Compound; Symmetry; Functional; Result
ScLuO3; C2/m, No. 12; DFT-PBE; cell volume V (Z = 4) 248.2 Å³
Ta2NbGe3C6; P3m1; HISS; "cell volume V (12 atoms) 154.7 Å³; volume per atom 12.90 Å³"
CsSnSbBr6; P312; DFT-PBEsol; "cell volume V 379.6 Å³; number of formula units Z 1; volume per atom 42.18 Å³"
TiRhPt; Imm2, No. 44; AM05; "cell volume V 86.90 Å³; number of atoms in the cell 6"
LaAuSb; P63mc, No. 186; DFT-PBEsol; "cell volume V 157.3 Å³; number of atoms in the cell 6"
Sr7Al2Cr2Ti4Si2O17; I4/mmm, No. 139; DFT-r2SCAN; "cell volume V 895.6 Å³; number of formula units Z 2"
Tl2GeS; I-42d; PET-MAD-S 1.6 (machine-learned potential); "cell volume V 482.1 Å³; number of atoms in the cell 16; volume per atom 30.13 Å³"
3R-silver indium oxide; -; DFT (LDA); "cell volume V (hexagonal axes, Z = 3) 168.9 Å³; volume per atom 14.07 Å³"
Ag2CdGeSe2Te2; Fmm2, No. 42; DFT-PBEsol; "cell volume V 909.7 Å³; number of atoms in the cell 32"
Re6RuOs; Pmm2, No. 25; DFT-r2SCAN; "cell volume V 115.7 Å³; number of formula units Z 1; volume per atom 14.46 Å³"
InGa3N4; P3m1, No. 156; DFT-PBE; "cell volume V 102.5 Å³; number of atoms in the cell 8; volume per atom 12.81 Å³"
defect chalcopyrite cadmium indium telluride; -; RPBE; cell volume V (14 atoms) 557.6 Å³
MgZrCo; Cmcm; DFT-r2SCAN; cell volume V (Z = 4) 220.6 Å³
Y2Ni2Si2C; C2/m, No. 12; DFT-r2SCAN; "cell volume V 216.4 Å³; number of formula units Z 2"
MgSn3; Pm-3m; DFT-PBEsol; cell volume V (4 atoms) 99.58 Å³
Cs2PoBrCl5; I4mm; DFT-PBEsol; cell volume V (Z = 2) 597.9 Å³
TaNb3; Fm-3m, No. 225; PET-OMat-S (machine-learned potential); cell volume V (16 atoms) 292.6 Å³
Bi2BrI5; Cm; PET-OMAD-S+D3(BJ) (machine-learned potential); "cell volume V 592.1 Å³; number of atoms in the cell 16"
K3RbNa4Te4; P-43m, No. 215; PET-OMat-S (machine-learned potential); "cell volume V 493.1 Å³; number of formula units Z 1"
Ti4NiAg; P4/mmm; DFT-HSE06; cell volume V (6 atoms) 94.62 Å³
NaPbIrH6; F-43m, No. 216; r2SCAN+rVV10; cell volume V (Z = 4) 402.4 Å³
Al5P2AsSb2; I-4m2; DFT-HSE06; "cell volume V (20 atoms) 485.1 Å³; volume per atom 24.25 Å³"
Cs2AgICl6; I4/mmm, No. 139; r2SCAN+rVV10; cell volume V (Z = 2) 642.6 Å³
K2AgAs; Cmcm, No. 63; DFT-r2SCAN; "cell volume V 474.6 Å³; number of formula units Z 4; volume per atom 29.66 Å³"